ordered ZrZnAgIn₀.₅Al₀.₅ [P4̄m2] by DFT-r2SCAN => enthalpy of formation -0.14 eV/atom